Simulation summary

- orthorhombic Sr2GaPb (space group Amm2, no. 38): DFT-PBE net magnetic moment μ 0.00 μB per atom
- Pb2Sm2O7 (space group Fd-3m): DFT-r2SCAN (remark: 4f moments left out) net magnetic moment μ 0.00 μB per atom
- AlVTe4, free-standing 2D crystal, +0.8% in-plane biaxial strain: DFT-PBEsol net magnetic moment μ 0.16 μB per atom
- hexagonal CsPbI3 (caesium lead iodide) (space group P6_3/mmc, no. 194): r2SCAN+rVV10 net magnetic moment μ 0.00 μB per atom